Calculated properties

1. BiI3 (P63/mcm): r²SCAN+rVV10 magnetization M 0.00 μB/atom